Simulation summary

| compound | symmetry | system | theory | remark | surface energy σ [J m⁻²] |
|---|---|---|---|---|---|
| monoclinic ordered NiGe0.25Si0.75 (012) | #11 | GeSi3 termination above 4 Ni | r2SCAN meta-GGA | - | 1.6 |
| trigonal Li4Ca4Si2S5 (01-14) | #164 | - | r2SCAN meta-GGA | - | 0.6 |
| orthorhombic ordered Sn0.25Ge0.75O2 (112) | #71 | - | r2SCAN meta-GGA | - | 1.3 |
| hexagonal YCuIn (11-21) | #189 | - | r2SCAN meta-GGA | - | 1.2 |
| hexagonal Hf2GaN (10-11) | #194 | - | r2SCAN meta-GGA | - | 1.8 |
| Sc3AlTa4O16 | P-1 | (1-10) surface | r2SCAN meta-GGA | - | 1.2 |
| trigonal Cd3STe2 (11-20) | #156 | 11.1 Å thick layer | PBEsol+D3(BJ) | doubtful: it includes the strain energy of another functional's geometry | 0.4 |
| Rb2LiAlH6 | P-3m1 | (10-10) surface | r2SCAN meta-GGA | - | 0.2 |
| tetragonal ZrWCoSi2 (100) | #119 | 7.5 Å thick layer | HSE06 hybrid DFT | doubtful: it includes the strain energy of another functional's geometry | 2.4 |
| tetragonal Ti3V2Re4Pd (111) | #123 | - | r2SCAN meta-GGA | - | 3.1 |
| monoclinic Ta5Co (11-2) | #12 | - | r2SCAN meta-GGA | - | 2.7 |
| kappa-phase Zr9Mo4O3 (10-10) | - | - | r2SCAN meta-GGA | - | 1.8 |